Calculated properties

r²SCAN predicts that half-Heusler LiCdAs (F-43m) has a rate of change of the band gap with pressure of 66.7 meV/GPa, a theoretical slope of Eg versus the natural logarithm of volume of -3.50 eV, a theoretical direct-gap volume deformation potential aV of -3.50 eV and an inverse volume compressibility of 52.5 GPa. r2SCAN+rVV10 predicts that non-crystalline Hf0.58La0.21Ti0.21Ox (remark: a learned potential made the glass) has a density d of 7.62 g/cm³. r2SCAN+rVV10 predicts that trigonal Ra2H2S (P-3m1, No. 164) has a conduction-band effective mass parallel to the ab plane of 0.67 m0 and a c-axis electron effective mass of 0.65 m0. r2SCAN+U shifted to the HSE06 gap predicts that Ca2NbVO6 (P-1) has a long-wavelength limit of the optical refractive index n∞ of 2.20, a high-frequency dielectric constant ε∞ of 4.83, a RI at 589 nm of 2.30, a Δn (long-wavelength limit) of 0.036, a Δn(589 nm) of 0.052 and an energy at which direct absorption first reaches 1 per micrometre of 2.99 eV. r²SCAN predicts that the (10-11) surface of hexagonal Ti2Fe3Al (P63/mmc, No. 194) has a specific surface energy of 2.53 J m-2. HSE gives a Si–vacancy defect pair (Si_In–V_Ga) in CuAu-type InGaAs2 (modeled as an ordered alloy) (remark: Si_In–v_Ga(0) may not be converged; Si_In–v_Ga can rearrange into a lower defect) a M_tot (q = 0) of 0 μB. r2SCAN+rVV10 gives a neutral Ge vacancy in HfGeTe (P4/nmm) (Ge-rich) an unrelaxed defect formation energy of 2.18 eV. r2SCAN+rVV10 predicts that tetragonal TaZrCrRu (P4mm, No. 99) (in the unit cell of TaNbCrRu) has a DOS near EF (about ±0.2 eV) of 0.506 states/eV per atom, a Fermi-surface average of vF of 5.060 10⁵ m/s, a spin polarization near EF of -50.33 % and a maximum local spin moment of 1.065 μB.